First-principles data

As1 I1 O5 [#9] was studied in HSE06 hybrid DFT, where its conventional cell volume (Z = 4) equals 439.0 Å³.

Pt2 W1 [#139] was studied in DFT-LDA, where its conventional cell volume (6 atoms) equals 89.94 Å³.